Simulation summary

Within r²SCAN+U, Mn$_{13}$Al$_{4}$Sb$_{2}$Si$_{2}$O$_{28}$ in C2/m is found to have a unit-cell volume of 1143 Å³ and a number of atoms in the cell of 98.
Y2ScHf3Ir6 in Immm was studied in rVV10+SOC, where its unit-cell volume (24 atoms) equals 447.8 Å³ and its volume per atom equals 18.66 Å³.
KNaMg$_{2}$H$_{6}$ in R32 was studied in DFT (r2SCAN), where its unit-cell volume (hexagonal axes) equals 359.1 Å³ and its number of formula units Z equals 3.
cubic InN was studied in rev-vdW-DF2, where its unit-cell volume (8 atoms) equals 129.4 Å³.
Within DFT-PBEsol, CsKTe in F$\bar{4}$3m is found to have a unit-cell volume (12 atoms) of 609.1 Å³.
half-Heusler TiNiGe in F-43m was studied in DFT (LDA), where its unit-cell volume equals 171.2 Å³ and its number of atoms in the cell equals 12.
Within DFT-PBEsol, HfAu$_{2}$In in Fm$\bar{3}$m is found to have a unit-cell volume of 298.8 Å³, a number of formula units Z of 4 and a volume per atom of 18.68 Å³.
Within DFT-PBEsol, Pd$_{6}$Zn$_{2}$B in Fm$\bar{3}$m is found to have a unit-cell volume of 495.3 Å³ and a number of formula units Z of 4.
Within r²SCAN+rVV10, Bi$_{7}$Ga$_{2}$O$_{11}$ in Aem2 is found to have a unit-cell volume of 1339 Å³ and a number of formula units Z of 4.
Ba$_{2}$SrPb$_{2}$Sn$_{4}$ in Cmmm was studied in r²SCAN+rVV10, where its unit-cell volume equals 1137 Å³, its number of atoms in the cell equals 36 and its volume per atom equals 31.57 Å³.
Ca$_{3}$As$_{4}$ in Fdd2 was studied in r²SCAN+rVV10, where its unit-cell volume equals 1368 Å³ and its number of formula units Z equals 8.
C$_{2}$Cl$_{16}$Si$_{6}$ in P$\bar{1}$ was studied in rVV10, where its unit-cell volume equals 578.8 Å³ and its number of formula units Z equals 1.
Within r²SCAN+D3(BJ), BaAg$_{2}$SnTe$_{4}$ in I222 is found to have a unit-cell volume (Z = 2) of 538.6 Å³.
Within MACE-MPA-0 (machine-learned potential), InGa4PSb4 in I-4 is found to have a unit-cell volume of 573.9 Å³ and a number of formula units Z of 2.
Within MACE-MPA-0 (machine-learned potential), Si2As2O in Cmc21 is found to have a unit-cell volume (Z = 4) of 424.2 Å³ and a volume per atom of 21.21 Å³.
Ag$_{2}$Ge in P$\bar{1}$ was studied in SevenNet-l3i5 (machine-learned potential), where its unit-cell volume equals 110.2 Å³ and its number of atoms in the cell equals 6.